First-principles data

When orthorhombic HfNSnZn (space group #63) is calculated with DFT-PBEsol, the unit cell volume is 287.9 Å³ and the number of atoms in the cell is 16.

When trigonal Na5O6Pb2 (space group #162) is calculated with DFT-PBE, the unit cell volume is 213.1 Å³, the number of formula units Z is 1 and the volume per atom is 16.39 Å³.

We ran MACE-MPA-0 (machine-learned potential) on cubic Cr6GaPd (space group #200) and found that its unit cell volume is 99.31 Å³, its number of atoms in the cell is 8 and its volume per atom is 12.41 Å³.

When cubic Cu3HfS4 (space group #215) is calculated with DFT (r2SCAN), the unit cell volume (8 atoms) is 169.4 Å³.